We ran r2SCAN+U+rVV10 on NiCl6F2 [No. 12] and found that its formation energy from the elements is -0.6 eV per atom. When hole carriers in lead sulphate (PbSO4) [No. 62] is calculated with HSE06 with spin–orbit coupling, the maximum S²σ/τ at 300 K is 14 ×10¹⁰ W/(m K² s), the maximum S²σ/τ at 600 K is 34 ×10¹⁰ W/(m K² s) and the maximum S²σ/τ at 900 K is 44 ×10¹⁰ W/(m K² s). We ran r²SCAN on a neutral strontium vacancy in monoclinic strontium chromate(VI) (Sr-rich limit) and found that its change in net magnetisation is 0.0 Bohr magnetons. When CrAl2O5 [No. 63] is calculated with r2SCAN+U, the E_above_hull is 62 meV/atom and the density is 3.92 g/cm^3. We ran HSE06 on the scandium 2p3/2 core state in Ti2Sc2O7 [No. 12] and found that its binding energy E_B (E_VBM = 0) is 397.84 eV. We ran r²SCAN on RhIrAl4 [C2/m] and found that its CIE L* is 72, its a* coordinate in CIELAB color space is 0.00, its CIE 1976 b* coordinate is -1 and its CIE 1976 a,b chroma is 1. We ran r²SCAN on GaCo5Mn6 [No. 65] and found that its bulk modulus K is 152 GPa. We ran PBEsol+DMFT on Cl substituting for O (site 1 of 4) in MgHfTi2O7 [C2] (1 in 21) and found that its maximum long-time d-shell magnetic moment in the paramagnetic phase is 0.926 Bohr magnetons and its highest instantaneous on-site magnetic moment of the d electrons is 1.392 Bohr magnetons.